Computed values

Calculations on orthorhombic B$_8$LaNa (Cmmm) with DFT (PBE) yield a unit cell volume (Z = 4) of 430.4 Å³ and a volume per atom of 10.76 Å³.